| Formula | Space group | Functional | Bulk modulus B_0 [GPa] | experimental value |
|---|---|---|---|---|
| α-Sn | No. 227 | DFT (PBEsol) | 43 | bulk modulus = 42.5 GPa (semiconducting form) |